Simulation summary

An interstitial silver atom in tetragonal MgBeSn2P4 in I-4 was studied in the study of a defect (r2SCAN, against HSE06's band edges), where its defect formation energy E_f (E_F at midgap, most favorable chemical potentials) equals 1.82 eV and its interstitial formation energy at mid-gap (elemental reference) equals 1.82 eV.